crystal	space group	functional	calculated TASK lowest direct band gap minus fundamental band gap [eV]
BaGe3O9Sn	P-6c2, no. 188	TASK	0.11
Al4InN5	Cmc21, no. 36	TASK	0.00